[r2SCAN+rVV10 with HSE06 band edges] tetragonal HfO2(100) grown on cubic GaSb(110): valence offset (film less substrate) = -3.84 eV, conduction offset (film less substrate) = 1.85 eV
[r2SCAN+rVV10 with HSE06 band edges] rhombohedral RbSmO2(10-14) grown on M'-GdTaO4(010) (remark: 4f levels left out): valence offset (film less substrate) = 0.922 eV, conduction offset (film less substrate) = 0.204 eV
[r2SCAN+rVV10 with HSE06 band edges] cubic PbS(110) grown on perovskite GdGaO3(100) (remark: 4f levels left out): valence offset (film less substrate) = 3.12 eV, conduction offset (film less substrate) = -2.26 eV
[r2SCAN+rVV10 with HSE06 band edges] tetragonal CdSiAs2(110) grown on tetragonal AgInS2(110), coincidence cell 3 (remark: this method missed its lab check): valence offset (film less substrate) = 0.62 eV, conduction offset (film less substrate) = 0.62 eV
[r2SCAN+rVV10 with HSE06 band edges] I4/mmm Sr3Ti2O7(001) on F-43m CdTe(110): valence offset (film less substrate) = -0.841 eV, conduction offset (film less substrate) = 1.32 eV
[r2SCAN+rVV10 with HSE06 band edges] P42/nmc ZrO2(001) on Cmc21 Cs2Se3(010): valence offset (film less substrate) = -2.84 eV, conduction offset (film less substrate) = 1.21 eV
[r2SCAN+rVV10 with HSE06 band edges] tetragonal HgCdTe2(001) [zincblende (100)] grown on monoclinic Ag2SiS3(001): valence offset (film less substrate) = 0.828 eV, conduction offset (film less substrate) = -1.25 eV
[r2SCAN+rVV10 with HSE06 band edges] F-43m CdTe(100) on P4/nmm PbBrF(001): valence offset (film less substrate) = 2.43 eV
[r2SCAN+rVV10 with HSE06 band edges] Fm-3m PbS(100) on Amm2 BaTiO3(100): valence offset (film less substrate) = 2.81 eV
[r2SCAN+rVV10 with HSE06 band edges] C2/c PrNbO4(010) on P63mc ZnO(11-20) (remark: 4f levels left out): valence offset (film less substrate) = -0.751 eV, conduction offset (film less substrate) = 1.97 eV
[r2SCAN+rVV10 with HSE06 band edges] TiO2(101) (I4_1/amd) grown on orthorhombic MgTi2O5(001): valence offset (film less substrate) = 0.11 eV, conduction offset (film less substrate) = -0.75 eV
[r2SCAN+rVV10 with dielectric-dependent hybrid r2SCAN band edges] cubic GaSb(110) grown on tetragonal InGaSb2(112) [zincblende (110)], coincidence cell 2 (remark: not checked against measurements): valence offset (film less substrate) = -0.11 eV, conduction offset (film less substrate) = 0.41 eV
[r2SCAN+rVV10 with HSE06 band edges] hexagonal ZnO(11-20) grown on orthorhombic Ta3N5(001), coincidence cell 2: valence offset (film less substrate) = -1.31 eV, conduction offset (film less substrate) = -1.02 eV
[r2SCAN+rVV10 with HSE06 band edges] tetragonal PrOBr(001) grown on cubic GeTe(100) (remark: 4f levels left out): valence offset (film less substrate) = -3.41 eV, conduction offset (film less substrate) = 1.68 eV
[r2SCAN+rVV10 with HSE06 band edges] F-43m CdS(111)A on R3m Sb2TeSe2(0001): valence offset (film less substrate) = -1.35 eV, conduction offset (film less substrate) = 0.261 eV
[r2SCAN+rVV10 with dielectric-dependent hybrid r2SCAN band edges] tetragonal CuGaTe2(110) grown on tetragonal InGaAs2(112) [zincblende (110)], coincidence cell 2 (remark: not checked against measurements): valence offset (film less substrate) = 0.25 eV, conduction offset (film less substrate) = 0.79 eV
[r2SCAN+rVV10 with HSE06 band edges] I41/amd TiO2(112) on Fd-3m La2Sn2O7(100): valence offset (film less substrate) = 1.14 eV, conduction offset (film less substrate) = 0.29 eV
[r2SCAN+rVV10 with dielectric-dependent hybrid r2SCAN band edges] tetragonal CdSnP2(110) grown on tetragonal ZnSnAs2(110) (remark: not checked against measurements): valence offset (film less substrate) = -0.43 eV, conduction offset (film less substrate) = 0.23 eV
[r2SCAN+rVV10 with HSE06 band edges] tetragonal BaWO4(001) grown on tetragonal AlGaAs2(001) [zincblende (100)]: valence offset (film less substrate) = -4.29 eV, conduction offset (film less substrate) = 0.17 eV
[r2SCAN+rVV10 with HSE06 band edges] P21/m V2O5(001) on Pmmn CrSBr(001): valence offset (film less substrate) = -2.02 eV, conduction offset (film less substrate) = -0.919 eV
[r2SCAN+rVV10 with HSE06 band edges] hexagonal LaBr3(10-10) grown on cubic GaAs(111)B: valence offset (film less substrate) = -3.06 eV, conduction offset (film less substrate) = 0.0369 eV
[r2SCAN+rVV10 with HSE06 band edges] cubic NbRuSb(100) grown on tetragonal LaOF(001): valence offset (film less substrate) = 3.19 eV, conduction offset (film less substrate) = -2.21 eV
[HSE06] cubic Ge(110) grown on tetragonal AlInP2(100) [zincblende (110)] (remark: not checked against measurements): valence offset (film less substrate) = 1.28 eV, conduction offset (film less substrate) = -0.19 eV
[r2SCAN+rVV10 with HSE06 band edges] tetragonal AlGaAs2(001) [zincblende (100)] grown on orthorhombic RuP2(101): valence offset (film less substrate) = -0.381 eV, conduction offset (film less substrate) = 0.323 eV